Calculated properties

When ZnBi2Te4 (space group P3m1) is calculated with r2SCAN+rVV10, the cell volume V is 232.5 Å³ and the number of formula units Z is 1.

We ran PBE on Hf4CN (space group P2/c) and found that its cell volume V (12 atoms) is 193.6 Å³.

When SnGa5Fe10 (space group Immm) is calculated with SevenNet-l3i5 (machine-learned potential), the cell volume V (32 atoms) is 416.4 Å³.

When Al3B3N4P2 (space group Amm2) is calculated with PBE+D3(BJ), the cell volume V (Z = 2) is 310.9 Å³ and the volume per atom is 12.96 Å³.

When Ca3AsClBr2 (space group P4/mmm) is calculated with optB88-vdW, the cell volume V (Z = 1) is 201.6 Å³ and the volume per atom is 28.80 Å³.

We ran r2SCAN+rVV10 on Pt3P4 (space group P-1) and found that its cell volume V (77 atoms) is 1210 Å³.

When Zn6CuPt5 (space group P2/m) is calculated with r²SCAN, the cell volume V is 167.4 Å³ and the number of formula units Z is 1.

When Ga2Al5P7 (space group R3m) is calculated with PBEsol, the cell volume V (hexagonal axes, 42 atoms) is 855.4 Å³ and the volume per atom is 20.37 Å³.

When Pb2CGe (space group P3m1) is calculated with PET-OMat-S (machine-learned potential), the cell volume V (Z = 1) is 104.4 Å³.

We ran r²SCAN on Ca2PtN2 (space group I4/mmm) and found that its cell volume V is 160.7 Å³, its number of formula units Z is 2 and its volume per atom is 16.07 Å³.

We ran LAK on SiGe (space group P3m1) and found that its cell volume V (6 atoms) is 133.0 Å³.

We ran LDA on YVO4 (space group I41/amd) and found that its cell volume V (24 atoms) is 302.8 Å³.

We ran r2SCAN+rVV10 on AgTlO2 (space group R-3m) and found that its cell volume V (hexagonal axes, Z = 3) is 192.4 Å³.

We ran r²SCAN on SnGa6In8 (space group R-3) and found that its cell volume V (hexagonal axes) is 1074 Å³ and its number of formula units Z is 3.

When LiCaP (space group Pm) is calculated with LAK, the cell volume V (72 atoms) is 1400 Å³ and the volume per atom is 19.44 Å³.

When IrCrTeO6 (space group P42nm) is calculated with HSE06, the cell volume V (18 atoms) is 192.1 Å³.

When Pb4SSeTe2 (space group R-3m) is calculated with r²SCAN, the cell volume V (hexagonal axes) is 750.6 Å³ and the number of formula units Z is 3.

When VCdCaO3Te (space group P21) is calculated with r²SCAN, the cell volume V is 515.2 Å³ and the number of atoms in the cell is 28.

We ran r2SCAN50 on SnCdCu2Se2S2 (space group Fmm2) and found that its cell volume V is 728.0 Å³ and its number of atoms in the cell is 32.

When RuTiSb (space group Pnma) is calculated with r²SCAN, the cell volume V (12 atoms) is 212.8 Å³ and the volume per atom is 17.73 Å³.

When ZnCu2GeTe4 (space group Pmn21) is calculated with r²SCAN, the cell volume V (16 atoms) is 434.9 Å³.

When Pt2WV (space group C2/m) is calculated with PET-OMat-S (machine-learned potential), the cell volume V is 119.7 Å³ and the number of formula units Z is 2.

We ran BLYP on monoclinic lithium zirconate (space group C2/c) and found that its cell volume V (Z = 4) is 259.4 Å³ and its volume per atom is 10.81 Å³.

When Sn2MgSe3 (space group Immm) is calculated with PBEsol, the cell volume V (Z = 2) is 296.0 Å³.